Computed values

| crystal | space group | system | method | ε_∞ used in AMSET |
|---|---|---|---|---|
| Ba2AuBi | Fm-3m | temperature: 300, bands: hse06, carriers: holes, doping: 19 | perturbation theory (r2SCAN) | 17.4 |
| tetragonal Cu2HgTiTe4 | P-42m, tetragonal | temperature: 900, bands: hse06, carriers: electrons, doping: 19 | perturbation theory (r2SCAN) | 9.2 |
| BiThNSe2 | P4/nmm | temperature: 600, bands: hse06, carriers: holes, doping: 19 | perturbation theory (r2SCAN) | 16.7 |
| cubic Cu4HfSe4 | P-43m, cubic | temperature: 600, bands: hse06, carriers: electrons, doping: 19 | perturbation theory (r2SCAN) | 8.1 |
| gallium monoarsenide | - | - | perturbation theory (r2SCAN) | 11.6 |
| trigonal zirconium(IV) selenide | P-3m1, trigonal | temperature: 600, bands: hse06, carriers: electrons, doping: 19 | perturbation theory (r2SCAN) | 10.6 |
| monoclinic PbCu2O2 | C2/c, monoclinic | temperature: 600, bands: hse06, carriers: electrons, doping: 19 | perturbation theory (r2SCAN+U) | 7.0 |
| orthorhombic LiZr2N3 | Cmcm, orthorhombic | - | perturbation theory (r2SCAN) | 7.5 |
| hexagonal magnesium telluride | P63/mmc, hexagonal | temperature: 900, bands: hse06, carriers: electrons, doping: 19 | perturbation theory (r2SCAN) | 7.7 |
| SrIn2As2 | P2/m | - | perturbation theory (r2SCAN) | 11.5 |
| tetragonal LiCuIn2Te4 | I-4, tetragonal | - | perturbation theory (r2SCAN) | 8.7 |
| tetragonal MgCdGe2P4 | I-4, tetragonal | - | perturbation theory (r2SCAN) | 9.5 |